Q: What does r2SCAN+D3(BJ) give for BaSrZnGa (R3m) (remark: doubtful: it includes the strain energy of another functional's geometry)?
A: The formation energy is -0.31 eV/atom.

Task: estimate the r²SCAN result for HfIrPdZn (I-4m2).
Answer: states at the Fermi level 0.27 per eV per atom

Q: What does r2SCAN+rVV10 with HSE06 band edges give for N on S's site in NbS3 (P21/c) (site 4e at 0.13 0.07 0.92)?
A: The transition level above valence band (+1/0) is 0.47 eV, the transition level below conduction band (+1/0) is 0.63 eV, the transition level above valence band (0/-1) is 0.93 eV and the transition level below conduction band (0/-1) is 0.17 eV.

Q: What does r²SCAN give for Ti2TcO6 (Pbcn)?
A: The largest atomic moment is 1.62 μB, the magnetisation is 0.00 T and the lead of parallel spins over the best other order is -37 meV per magnetic atom.

Task: estimate the r2SCAN+rVV10 result for C11H12O6 (P-1).
Answer: bulk over shear modulus 2.11, longitudinal sound speed 3.77 km/s, transverse sound speed 2.03 km/s, mean sound speed 2.27 km/s, Debye temperature 328 K and minimum lattice thermal conductivity 1.0 W/(m K)

Task: estimate the r²SCAN result for HfRuPtGa (I-4m2).
Answer: permittivity at 633 nm (ε1) 14 and permittivity at 633 nm (ε2) 18

Task: estimate the r2SCAN+rVV10 result for Bi4As2Se3 (P-3m1).
Answer: bulk over shear modulus 1.52, longitudinal sound speed 3.16 km/s, transverse sound speed 1.87 km/s, mean sound speed 2.07 km/s, Debye temperature 203 K and minimum lattice thermal conductivity 0.42 W/(m K)

Task: estimate the PET-MAD-S 1.6 (machine-learned potential) result for Sr2CaSnSe4 (P2/m).
Answer: shear modulus (Hill average) 30.95 GPa, Young's modulus (Hill average) 76.45 GPa, highest zone-centre vibration of the computed cell 207.8 cm⁻¹, Poisson's ratio (Hill average) 0.235, longitudinal speed of sound in a polycrystal 4.370 km/s and transverse speed of sound in a polycrystal 2.572 km/s

Task: estimate the SOGGA result for InB3P4 (P3m1).
Answer: density of states within about 0.2 eV of the Fermi level 0.175 states/eV per atom

Task: estimate the HSE result for a V_O center in AlAsO4 (P3_121) (site 6c at 0.11 0.7 0.28) (remark: further charges may be stable).
Answer: transition level above valence band (+2/0) 2.27 eV and transition level below conduction band (+2/0) 4.01 eV

Q: What does r2SCAN+rVV10 give for C26H26F6N8O6Si (P-1)?
A: The volume is 9.3 Å³/atom.

Task: estimate the r²SCAN result for a neutral W vacancy in WRh3 (P63/mmc) (W-rich).
Answer: unrelaxed formation energy 2.57 eV and change of net moment 0.0 μB